## monoclinic Ti2GeSi3 in C2
MACE-MPA-0 (machine-learned potential) results
unit cell volume: 174.3 Å³
number of formula units Z: 2
volume per atom: 14.53 Å³

## Ti3In5 in P21/m
r²SCAN results
unit cell volume: 326.2 Å³
number of atoms in the cell: 16
volume per atom: 20.39 Å³

## hcp Sr in P6_3/mmc
r²SCAN results
unit cell volume (2 atoms): 114.3 Å³
volume per atom: 57.13 Å³

## tetragonal MnRb3F6 in I4_1/a
r²SCAN+U results
unit cell volume (Z = 16): 2822 Å³
volume per atom: 17.64 Å³